r2SCAN predicts that F as an interstitial at the interface of C49-TiSi2(021) on Si(110) (0.6×10¹⁴ per cm²) (remark: another sort of site lies lower; an idealized interface; this method failed its lab check) has an n-SBH shift relative to the undoped interface of -0.05 eV. r2SCAN gives P in place of Ge or Si at the interface of PtSi(110) on Si0.5Ge0.5(111) (0.63×10¹⁴ per cm²) (remark: the Fermi level reaches a band edge; an idealized interface; this method failed its lab check) an n-SBH shift relative to the undoped interface of 0.00 eV.